DFT results

| Formula | Space group | Functional | Result |
|---|---|---|---|
| Zr2Ti2BiSb | I4mm | vdW-DF3-opt1 | cell volume (12 atoms) 248.9 Å³; volume per atom 20.74 Å³ |
| NbCo2Rh5 | P4/mmm | r2SCAN | cell volume 108.8 Å³; number of formula units Z 1 |
| CdGa2SnAs4 | I-42m | r2SCAN+rVV10 | unit-cell volume 401.8 Å³; number of formula units Z 2; volume per atom 25.11 Å³ |
| ScOBr | C2/m | r2SCAN+D4 | volume of the conventional unit cell 475.4 Å³; number of formula units Z 8 |
| Mg2SiGeO6 | C2/m | SCAN+rVV10 | cell volume V 170.5 Å³; number of formula units Z 2; volume per atom 8.526 Å³ |
| CaZnSe2 | I-42d | r2SCAN | volume of the unit cell 412.2 Å³; number of atoms in the cell 16; volume per atom 25.76 Å³ |
| Y4Al4O11 | P1 | r2SCAN | cell volume V (Z = 1) 202.9 Å³ |
| YSc2AlInN5 | C2/m | PBEsol | unit cell volume (40 atoms) 461.4 Å³; volume per atom 11.53 Å³ |
| Cs2RbPuO5 | Immm | r2SCAN | unit cell volume (Z = 2) 383.4 Å³ |
| SrCaNi2H6 | P4/mmm | r2SCAN | unit cell volume 91.70 Å³; number of atoms in the cell 10; volume per atom 9.170 Å³ |
| alpha-PbF2 | Pnma | CHGNet 0.3.0 (machine-learned potential) | cell volume (Z = 4) 202.7 Å³ |
| TiNb4C4 | I4/m | PET-OMat-S (machine-learned potential) | unit cell volume 223.8 Å³; number of atoms in the cell 18 |